Simulation summary

Within PBEsol on HSE06 bands, holes in indium monosulfide in #58 (remark: The mobility isn't shown to be converged with the carriers' mesh of wavevectors) is found to have an effective density of states at 300 K of 2.7 ×10¹⁹ per cm³, a modelled Seebeck coefficient at 1e18 per cm3 at 300 K of 450 μV/K, a modelled highest power factor at 300 K of 8.7 μW/(cm K²), an electronic permittivity of 7.70, a static permittivity of 14.0 and a highest phonon energy of 40 meV.